Calculated properties

double perovskite La₂ZnPtO₆, Pt_Zn / HSE / E(2+/+) - E_VBM: 1.71 eV / E_CBM - E(2+/+): 1.64 eV / E(+/0) - E_VBM: 2.13 eV / E_CBM - E(+/0): 1.22 eV / E(0/-) - E_VBM: 3.06 eV / E_CBM - E(0/-): 0.29 eV
Fr₂AsCl₅ (space group I4mm, No. 107) / r2SCAN+rVV10 / mean Bader charge on francium atoms: 0.89 e / mean Bader charge on arsenic atoms: 1.33 e / mean Bader charge on chlorine atoms: -0.62 e
C₁₃H₁₃NOS (space group Pc, No. 7) / r2SCAN+rVV10 shifted to the HSE06 gap / refractive index in the long-wavelength limit: 1.82 / ion-clamped dielectric constant: 3.33 / n(589 nm): 1.88 / static electronic birefringence: 0.348 / birefringence at 589 nm: 0.397 / Abbe number: 21
Ba₂H₂BrCl (space group P4mm, No. 99) / r²SCAN / 3p-projected electron count per Cl site in the occupied bands: 5.8 / barycentre of the filled part of the Cl 3p band referenced to the valence band edge Ev: -2.37 eV
Sc₂MnNi₃ (space group Cmmm, No. 65), +1.6% uniaxial strain along [001] / MGGAC / magnetic moment per atom: 0.8 Bohr magnetons per atom
Cu5Au2Ga2 (space group P-1) / r²SCAN / absorption cross section per unit volume of a small sphere in water from 400 to 700 nm: 17 μm²/μm³ / absorption cross section per unit volume of a small sphere in water from 700 to 1350 nm: 3.2 μm²/μm³
BeGeP2 (space group I-42d), at 300 K / r²SCAN / median mean free path (MFP) of heat-conducting phonons: 520 nm / median group velocity vg of the heat carriers: 3.8 km s⁻¹ / median heat-carrier lifetime: 130 ps
NbRh (space group P4/mmm) / r²SCAN / percent change in lattice parameter a per 1% change in volume: 0.36 / per cent change in c-axis length for a unit-cell volume change of 1 per cent: 0.28
Ba₄Ag₅Au₂ (space group P2/m, No. 10) / r²SCAN / atomic volume: 31 Å^3/atom
RbAlF₄(001) (P4/mbm)/TaON(100) (P2₁/c) heterointerface / r2SCAN+rVV10 with HSE06 band edges / VBO (RbAlF₄ − TaON): 0.599 eV / CBO (RbAlF₄ − TaON): 7.18 eV
Ba₂Co(AsO₄)₂ (space group P1̄, No. 2) / r2SCAN+U / ⟨μ_spin(Co)⟩ including induced moments: 3 Bohr magnetons
In₂Ga₅Al (space group P1̄, No. 2) / r²SCAN / unscreened intraband plasma energy: 8.42 eV / minimum unscreened plasma energy over polarizations: 7.71 eV / energy of the lowest plasmon mode: 12.88 eV / plasmonic quality factor −ε1/ε2 at 633 nm: 1.0 / solar absorptance at zero transmittance: 16 % / light transmittance τv of a 10 nm layer: 9 %
SrSn₂O₃ (space group Pcca, No. 54) / r2SCAN+rVV10 (remark: without LO-TO splitting) / ω_max(Γ): 560 1/cm
MgCd₃O₄ (space group Pmmm, No. 47), Mgᵢ, in the growth that favours it most / r2SCAN with HSE06 band edges (remark: further charges may be stable) / formation energy in the 0 charge state with the Fermi level at the valence band maximum: 3.45 eV
TiB₂(101̄1) (P6/mmm) on a Si₃Ge(210) (P4̄m2) [diamond structure (310)] substrate / r2SCAN+rVV10 / shortest film–substrate distance: 2.03 angstrom / interface dipole: -0.04 eV
TlWF₆ (space group P1̄, No. 2) / r2SCAN+U / formation energy per atom: -2.6 eV atom⁻¹
pyrite-type MgTe₂ / r²SCAN / bulk modulus B: 41 GPa
Ti₆Al₂P (space group P6̄2m, No. 189) / rSCAN / N(E) within ~0.2 eV of EF: 0.722 states/eV per atom
RbKCa2Sb2 (space group P4mm) / r2SCAN+rVV10 / formation energy per atom: -1.0 eV atom⁻¹
BiSb₃O₉ (space group P2₁/m, No. 11), W_Sb, site 2a at 0 0 0 / r2SCAN with HSE06 band edges (remark: further charges may be stable) / zero-phonon line energy E_ZPL for capture of a hole by the defect with charge 0: 3.07 eV / structural relaxation energy after a defect of charge 0 captures a hole: 0.74 eV / average phonon energy for hole capture in charge state 0: 83 meV / lower bound to the Huang-Rhys S factor for hole capture at a centre in charge state 0: 8.9 / classical hole capture barrier (q = 0): 1.85 eV / luminescence peak if a centre of charge 0 captures a hole radiatively: 2.34 eV
Cd₃AsI₂Br (space group Pm, No. 6) / r2SCAN+rVV10 / F_vib(50 K): 15 meV/atom / F_vib(100 K): 4 meV/atom / F_vib(200 K): -31 meV/atom / F_vib(298 K): -79 meV/atom / F_vib(600 K): -269 meV/atom / F_vib(1000 K): -580 meV/atom
KOH (space group P2₁/c, No. 14) / BLYP / calculated band gap: 3.6 eV
Rh2Si on InAs(001) / r2SCAN with HSE06 band edges (remark: this method failed a lab check: a barrier's change between two contacts on one III–V crystal; this method failed a lab check: a barrier's change between two nitrides or other such compounds on Si or Ge) / electron barrier height: -0.26 eV / hole barrier height: 0.51 eV
Rb2LiNpS4 (space group P2/m) / HSE / calculated band gap: 1.7 eV
TaOI₂ (space group C2/m, No. 12), N_O / r2SCAN+rVV10 with HSE06 band edges / ZPL of the conduction-band-to-defect transition (initial charge state 0): 1.09 eV / lattice relaxation energy for electron capture by the 0 charge state: 0.44 eV / mean energy of the phonons coupled to electron capture by a center of charge 0: 42 meV / lower bound on the Huang–Rhys factor S for electron capture in charge state 0: 10.4 / classical activation energy for non-radiative electron capture by a centre of charge 0: 0.24 eV / emission peak energy for radiative electron capture in charge state 0: 0.65 eV
CrVO3 (space group P1) / r2SCAN+U / E_above_hull: 7 meV/atom / ρ_calc: 5.05 g/cc
α-Si₃N₄ (space group P31c, No. 159), K_Si, site 6c at 0.08 0.51 0 / r2SCAN with HSE06 band edges (remark: further charges may be stable) / E(0/-) - E_VBM: 1.37 eV / E_CBM - E(0/-): 4.76 eV / E(-/2-) - E_VBM: 3.13 eV / E_CBM - E(-/2-): 3.00 eV / E(2-/3-) - E_VBM: 3.49 eV / E_CBM - E(2-/3-): 2.64 eV
CsTi2Cl7 (space group P21/m), at 600 K / r2SCAN+U+rVV10 / 100 × F_cubic/F_harmonic at classical thermal displacements: 30 / percent of heat-carrying phonon scattering due to four-phonon processes: 24 / wave-like tunneling share of κL in percent: 40
Rh₂FeGe (space group I4/mmm, No. 139) / r²SCAN (remark: metallic, and in good metals electrons carry most of the heat) / B/G: 2.74 / longitudinal speed of sound: 5.65 km s⁻¹ / shear sound velocity: 2.80 km s⁻¹ / average sound velocity: 3.14 km s⁻¹ / Debye temperature θD: 393 K / minimum lattice thermal conductivity: 1.1 W m-1 K-1
ZnNi₂O₄ (space group I4₁/a, No. 88) / r²SCAN / energy gain of noncollinear order over the lowest collinear state: 0.0 meV per magnetic atom / stabilisation energy of non-collinear magnetic order at fixed crystal structure: 0.0 meV per magnetic atom / E(lowest coplanar or collinear) − E(noncoplanar): 0.0 meV per magnetic atom / energy gain of the lowest magnetic state found (collinear or noncollinear) over the trial's own order: 0.0 meV per magnetic atom / net magnetisation per magnetic atom with non-collinear spins allowed: 1.00 Bohr magnetons / net magnetization after relaxing the spin orientations: 0.34 T
α-hexacelsian (BaAl₂Si₂O₈) / r2SCAN+rVV10 / magnetic moment per atom: 0.0 Bohr magnetons per atom
MnSTe (space group F-43m) / r²SCAN / polycrystalline shear modulus in the Voigt-Reuss-Hill approximation: 35.57 GPa / Young's modulus (Voigt–Reuss–Hill average): 90.69 GPa / C11: 103.3 GPa / C12: 49.03 GPa / C44: 42.64 GPa / Poisson's ratio (Voigt–Reuss–Hill average): 0.275